Simulation summary

r2SCAN+rVV10 run on Cs4VS4 (P42/nmc) finished: magnetisation = 0.036 T
r²SCAN run on Pd4MnLa2As3 (P-4m2) finished: mean Bader charge (La) = 1.61 e, mean Bader charge (Mn) = 0.74 e, mean Bader charge (Pd) = -0.58 e, mean Bader charge (As) = -0.54 e
r2SCAN+rVV10 run on C4H5CdN2O4P (P21/c) finished: electrons per atom (filled shells, Cd 4d) = 10, band centre from the valence band top (filled shells, Cd 4d) = -5.96 eV, electrons per atom (filled shells, C 2p) = 2.8, band centre from the valence band top (filled shells, C 2p) = -5.47 eV, electrons per atom (filled shells, P 3p) = 1.3, band centre from the valence band top (filled shells, P 3p) = -5.34 eV
r²SCAN run on Bi12RhTa2ReO28 (P1), (011) surface (remark: may be polar) finished: surface energy = 0.66 J/m2
r²SCAN run on Li12Na3CsGe4O16 (I4/m) finished: net magnetic moment = 0.00 μB/atom
HSE run on Rb5Fr2O2Br3 (I4/mmm) finished: calculated least direct gap = 1.76 eV, calculated band gap with spin-orbit coupling = 1.75 eV, calculated least direct gap with spin-orbit coupling = 1.75 eV
HSE run on La2GeI2 (R-3m), substitutional As on the Ge site (As_Ge) finished: transition level above valence band (+1/0) = 0.68 eV, transition level below conduction band (+1/0) = 0.02 eV
r²SCAN run on Fe2Se3 (C2/m) finished: bulk modulus = 50 GPa
r²SCAN run on KEu(SO4)F (P-1) finished: mean Bader basin volume (K) = 19.0 Å³, mean Bader basin volume (Eu) = 18.9 Å³, mean Bader basin volume (S) = 3.6 Å³, mean Bader basin volume (O) = 16.2 Å³, mean Bader basin volume (F) = 14.6 Å³
r2SCAN+rVV10 run on La2CaSe3 (Immm) finished: mean interband ε2 from 800 to 2500 nm = 9.0
r²SCAN run on NiMgSc4 (F-43m) finished: net magnetic moment = 0.25 μB/atom
r2SCAN shifted to the HSE06 gap run on beta-quartz GeO2 (P6222) finished: onset of direct absorption at 1 per μm = 6.02 eV, calculated onset above band gap = 0.75 eV, onset of direct absorption at 10 per μm = 6.42 eV, direct absorption at 589 nm = 0.00 per μm, efficiency of an ideal solar cell 0.5 μm thick by direct absorption = 0.0 %
r2SCAN shifted to the HSE06 gap run on AlNaSeS (Cc) finished: onset of direct absorption at 1 per μm = 4.28 eV, calculated onset above band gap = 0.15 eV, onset of direct absorption at 10 per μm = 5.11 eV, direct absorption at 589 nm = 0.00 per μm, efficiency of an ideal solar cell 0.5 μm thick by direct absorption = 0.0 %
r²SCAN run on Y6P3SeS2 (C2/m) finished: plasma frequency = 4.58 eV, rms Fermi velocity = 7.58 ×10⁵ m/s, resistivity times mean free path = 18.6 ×10⁻¹⁶ Ω m², lowest plasma frequency = 4.13 eV, highest plasma frequency = 4.90 eV, resistivity times mean free path along best axis = 16.8 ×10⁻¹⁶ Ω m²
HSE run on (010) RuTiSi surface (Pnma), 5.9 Å thick film (remark: doubtful: it includes the strain energy of another functional's geometry) finished: surface energy = 2.78 J/m2
r2SCAN+rVV10 run on IrLa4AsTe2 (P2/m) finished: net spin moment (with spin-orbit coupling) = 0.25 μB per formula unit
r²SCAN run on Ti–O glass (33.3 at.% Ti and 66.7 at.% O), substitutional Eu on the Ti site (Eu_Ti), site-averaged (remark: the same calculation in HSE06 failed its lab check; a learned potential made the glass) finished: transition level above valence band (0/-1) = 0.42 eV, transition level above valence band (-1/-2) = 2.38 eV
r²SCAN run on Mg4In (I4/m) (remark: metallic, and in good metals electrons carry most of the heat) finished: bulk over shear modulus = 2.01, longitudinal sound speed = 4.78 km/s, transverse sound speed = 2.61 km/s, mean sound speed = 2.91 km/s, Debye temperature = 307 K, minimum lattice thermal conductivity = 0.70 W/(m K)
GGA-PBEsol run on BiFePbSrO6 (F-43m) (remark: not the ground state) finished: volume = 13.4 Å³/atom
r²SCAN run on Al substituting for Si at the C54-TiSi2(111)/Si(001) interface, impurity sheet density 1.12×10¹⁴ cm⁻² (remark: an idealized interface; this method failed its lab check) finished: electron barrier = 0.37 eV, hole barrier = 0.41 eV
r²SCAN run on Tm2Au2In (P4/mbm), (201) surface, ending in Au over Tm finished: work function = 3.59 eV
r2SCAN shifted to the HSE06 gap run on wurtz-stannite MgCu2SiS4 finished: refractive index at long wavelengths = 2.39, electronic permittivity = 5.69, refractive index at 589 nm = 2.50, birefringence at long wavelengths = 0.057, birefringence at 589 nm = 0.071, Abbe number = 16
HSE run on AuCs3S2 (R-3c) finished: calculated band gap = 3.20 eV
HSE run on CsCl-type LaAg (Pm-3m), (110) surface, 13.3 Å film finished: work function = 2.88 eV
rev-vdW-DF2 run on SbBSe (R-3m) (remark: doubtful: it includes the strain energy of another functional's geometry) finished: formation energy = 0.54 eV/atom
r²SCAN run on TiGeSi (C2/c), neutral Ti vacancy (V_Ti), Ti-rich regime finished: formation energy = 3.62 eV
r²SCAN run on L10 NiFe (P4/mmm) (remark: without LO-TO splitting) finished: highest zone-center phonon frequency = 306 cm-1
r²SCAN run on InZnAg2Sr (Imm2) finished: electrons per atom (filled shells, In 5p) = 3.0, band centre from the Fermi level (filled shells, In 5p) = -2.32 eV
r2SCAN+DMFT at 600 K with a fixed double counting run on Ga2V3C (P4132) finished: magnetic ions' share of the states at the poorer edge of the gap by DMFT, taken as 0 if there is no gap or a wide band sets it = 0.00 %
HSE run on alpha-Al2O3 (R-3c), Ge on Al's site next to Zr on Al's site (remark: some electrons of Ge_Al–Zr_Al(-4) may be the host's own; Ge_Al–Zr_Al(-4) may not be converged; the host may rearrange around Ge_Al–Zr_Al(-4); some electrons of Ge_Al(-3) may be the host's own) finished: binding energy (positive if they attract) (Fermi level at the conduction band's bottom) = 0.99 eV
HSE run on InScNa2Si4O12 (C2) finished: calculated band gap = 6.33 eV
HSE run on β-Li2SO4 (P21/c) finished: calculated least direct gap = 8.17 eV, calculated band gap with spin-orbit coupling = 8.14 eV